a calculation of effective masses (r2SCAN on HSE06's structure, without spin-orbit coupling) predicts that In2AlN3 in Cmc21 has an energy separation to the next band at the valence band maximum of 0.01 eV.
a calculation of effective masses (r2SCAN on HSE06's structure, without spin-orbit coupling) gives monoclinic hafnium pyroarsenate in P2_1/c an energy separation to the next band at the valence band maximum of 0.07 eV.